Task: estimate the hybrid DFT (HSE06) result for Ag16ScAl7B8O32 (I-4).
Answer: unit-cell volume (Z = 2) 1414 Å³

Q: What does DFT (r2SCAN) give for BaLaMnFeO6 (F-43m)?
A: The cell volume is 477.6 Å³ and the number of atoms in the cell is 40.

Q: What does rVV10 give for Cd1 Li2 Sn1 Te4 (I-4)?
A: The volume of the conventional unit cell is 540.7 Å³ and the number of formula units Z is 2.

Task: estimate the DFT (r2SCAN) result for Ba1 Cu1 Se3 Y1 (Cmcm).
Answer: volume of the unit cell (24 atoms) 622.8 Å³ and volume per atom 25.95 Å³